Computed values

triclinic Mg15GaSi15BAs32 (P1) was studied in r2SCANh, where its total magnetic moment equals 0.00 μB/formula unit. Within TM, orthorhombic Ir3WO8 (Immm) is found to have a net magnetisation per formula unit of 0.49 μ_B. Within SCAN+rVV10, hexagonal MnIn (P6/mmm) (remark: another spin order may be lower) is found to have a total magnetic moment of 3.67 μB per formula unit. Within r2SCAN+rVV10, monoclinic Sn2VO3(BO3) (P21) is found to have a total spin moment of 0.00 μB/formula unit. Mn2CoInN (P4/mmm) was studied in r2SCAN meta-GGA (remark: other calculations of this phase find no net moment), where its magnetic moment equals 6.98 μB/formula unit. Within r2SCAN+rVV10, AcOI (P4/nmm) is found to have a total magnetic moment of 0.00 μB per formula unit. Within r2SCAN+rVV10, tetragonal lithium gallium telluride (P-4m2) is found to have a magnetic moment per formula unit of 0.00 μB. trigonal Ti2CrN3 (P-3m1) was studied in AM05 (remark: another spin order may be lower), where its total magnetization equals 1.92 μB per formula unit.